DFT results

## V₃NbPt₄ in I4/mmm, no. 139
PBEsol results
lowest optical phonon at the zone centre (negative if imaginary): 71.76 cm⁻¹

## Rh₂Mg₂Ge in Immm, no. 71
r2SCAN results
resistivity times mean free path along worst axis: 16.1 ×10⁻¹⁶ Ω m²

## InGaZnO4 in P2/m, Al on Zn's site next to a vacancy of Ga, an ordered alloy
HSE06 results
remark: Al_Zn–v_Ga(-2) can rearrange into a lower defect; Al_Zn–v_Ga can rearrange into a lower defect; v_Ga can rearrange into a lower defect
binding energy (positive if they attract) (Al_Zn(+1) + v_Ga(-3) → Al_Zn–v_Ga(-2)): 1.41 eV

## LiNi4O8 in F-43m, (100) surface
r2SCAN results
work function: 6.54 eV

## TiSb in P6₃/mmc, no. 194
r2SCAN results
shear modulus: 47 GPa
Young's modulus: 119 GPa

## Al₃LuCaO₇ in P2₁, no. 4
r2SCAN results
quadrupole coupling size (Lu): 2045 MHz
highest NQR line (Lu): 437 MHz

## IrNiMnNb in Pmmm, no. 47
r2SCAN results
mean Bader charge (Nb): 1.23 e
mean Bader charge (Mn): 0.49 e
mean Bader charge (Ni): -0.37 e
mean Bader charge (Ir): -1.35 e

## Pt2AgIn in P4/mmm
r2SCAN results
states at the Fermi level: 0.25 per eV per atom

## LaSrI₄ in C2/c, no. 15
r2SCAN with spin–orbit coupling results
remark: The undoped crystal's own electrons and holes change the coefficient by 10 μV/K or more up to 10²⁰ per cm³ at 300 K, up to 10²⁰ at 600 K and up to 10²⁰ at 900 K, and the second set's often at heavier doping and lower temperature too. Those values hang on the overlap, and on giving electrons and holes the same relaxation time. r2SCAN can close a real gap
undoped Seebeck coefficient (best conducting, 600 K): 13 μV/K
undoped Seebeck coefficient (best conducting, 900 K): 18 μV/K
undoped Seebeck coefficient (second, 300 K): 17 μV/K
undoped Seebeck coefficient (second, 600 K): 2 μV/K
undoped Seebeck coefficient (second, 900 K): -38 μV/K

## ScSr₃P₃ in P2₁/c, no. 14
r2SCAN+rVV10 with HSE06 band edges results
p type limit above valence band: 0.88 eV
n type limit below conduction band: -0.29 eV

## InZn₈Ca₃ in R3m, no. 160
r2SCAN results
shear modulus: 19.1 GPa
Young's modulus: 51.3 GPa
Poisson ratio: 0.35
density: 5.52 g/cm³
hydrostatic bulk modulus: 55.6 GPa
universal anisotropy index: 2.1

## AuTiHf₂C in P4/mmm, no. 123
r2SCAN results
mean Bader basin volume (Hf): 13.8 Å³
mean Bader basin volume (Ti): 10.7 Å³
mean Bader basin volume (Au): 30.7 Å³
mean Bader basin volume (C): 13.5 Å³

## Fe₄MoTi in F4̄3m, no. 216
r2SCAN results
mean Bader basin volume (Ti): 10.1 Å³
mean Bader basin volume (Mo): 17.5 Å³
mean Bader basin volume (Fe): 12.8 Å³

## Pt₄La₃As₂ in C2/m, no. 12
r2SCAN results
wavelength (dip in reflectance): 410 nm
reflectance (dip in reflectance): 40 %

## TiZnN₂ in Cc, no. 9
r2SCAN+rVV10 results
volume: 11.9 Å³/atom

## Al₄Au₃Ca₂Si₂ in Cmmm, no. 65
r2SCAN results
permittivity at 633 nm (ε1): -4.4
permittivity at 633 nm (ε2): 11

## IrCoCr₂ in I4/mmm, no. 139
r2SCAN results
resistivity times mean free path along worst axis: 21.0 ×10⁻¹⁶ Ω m²

## Ba7Sr4Ca in C2/m
r2SCAN results
electrons per atom (filled shells, Ba 5p): 6.0
band centre from the Fermi level (filled shells, Ba 5p): -14.59 eV

## Bi₂CeLi₃ in P3̄m1, no. 164, T = 600 K
r2SCAN results
frequency below which heat is carried (50%): 39 cm-1
frequency below which heat is carried (90%): 69 cm-1

## a-Al₀.₅₁Ti₀.₄Mg₀.₀₉O₁.₆₆
r2SCAN with HSE06's shift results
remark: a learned potential made the glass
calculated Tauc gap: 4.375 eV
refractive index at 633 nm: 1.984

## orthorhombic Zn₂SnO₄(101) [spinel (111)] deposited on hexagonal MoTe₂(0001)
r2SCAN+rVV10 with HSE06 band edges results
valence offset (film less substrate): -0.444 eV
conduction offset (film less substrate): 1.16 eV

## Nb₂C in P3̄m1, no. 164
r2SCAN results
plasma energy: 3.1 eV
root mean square Fermi speed: 0.47 ×10⁶ m/s
states of both spins at Fermi level: 0.24 per eV per atom
electron phonon coupling lambda: 0.21
transport electron phonon coupling: 0.21
phonon energy below which half of the transport coupling lies: 24 meV

## IrP2O7 in P-1, at 300 K
r2SCAN results
lattice thermal conductivity within one 100 nm grain (a): 5.5 W/(m K)
lattice thermal conductivity within one 100 nm grain (b): 4.3 W/(m K)
lattice thermal conductivity within one 100 nm grain (c): 4.2 W/(m K)

## Rb₂SCl₆ in Fm3̄m, no. 225, +1% uniaxial strain parallel to [111]
PBEsol results
remark: without LO-TO splitting
highest zone-center phonon frequency: 352 cm-1

## a-O-Al-Hf (25 at.% Al and 12.5 at.% Hf, balance O), N substituting for O, arithmetic mean over sites
HSE06 results
remark: this method failed its lab check; a learned potential made the glass
transition level above valence band (+1/0): 1.67 eV
transition level below conduction band (+1/0): 4.06 eV
transition level above valence band (0/-1): 2.13 eV
transition level below conduction band (0/-1): 3.60 eV
transition level above valence band (+1/-1): 1.90 eV
transition level below conduction band (+1/-1): 3.83 eV

## CuLa₃O₂S₃ in Pnma, no. 62
r2SCAN results
rms displacement along one axis at 298 K (La): 0.078 Å
rms displacement along one axis at 298 K (Cu): 0.108 Å
rms displacement along one axis at 298 K (O): 0.083 Å
rms displacement along one axis at 298 K (S): 0.088 Å

## Pd₂RhSc₅ in Pbam, no. 55
r2SCAN results
field gradient Vzz (Rh): -15.3 ×10²¹ V/m²
field gradient's asymmetry (Rh): 0.60
field gradient Vzz (Pd): 8.20 ×10²¹ V/m²
field gradient's asymmetry (Pd): 0.50
quadrupole coupling size (Pd): 131 MHz
highest NQR line (Pd): 37.6 MHz

## AgPt₃Mg₄ in R3̄m, no. 166
r2SCAN results
shear modulus: 24.8 GPa
Young's modulus: 69.4 GPa
Poisson ratio: 0.40
density: 10.2 g/cm³
hydrostatic bulk modulus: 114 GPa
universal anisotropy index: 38

## BaO₆ in C2/c, no. 15
r2SCAN results
volume: 16.3 Å³/atom

## Ni₂W in Immm, no. 71
r2SCAN results
volume: 12.1 Å³/atom

## SnCuNiSc in F4̄3m, no. 216
r2SCAN results
electrons per atom (filled shells, Sc 3d): 2.1
band centre from the Fermi level (filled shells, Sc 3d): -2.34 eV
electrons per atom (filled shells, Ni 3d): 9.0
band centre from the Fermi level (filled shells, Ni 3d): -1.76 eV
electrons per atom (filled shells, Cu 3d): 9.7
band centre from the Fermi level (filled shells, Cu 3d): -3.58 eV

## Te₂Br in Pnma, no. 62
r2SCAN+rVV10 results
energy above hull: 0.0 meV/atom
cohesive energy: 2.35 eV/atom
density: 5.56 g/cm³
formation energy with spin-orbit coupling: -0.183 eV/atom
experimental value: density 5.8 g/cm³ (single crystal, X-ray density, X-ray diffraction); Te2Br (phase not stated): formation enthalpy -48.22 kJ/mol (298.15 K, e.m.f.)